First-principles data

Pd7Al13 (Cm), He interstitial defect (He(i)) by DFT (r2SCAN) (remark: in a cell of 20 atoms) => binding energy of one added He atom -1.20 eV, volume that one added He atom takes up 3.8 Å³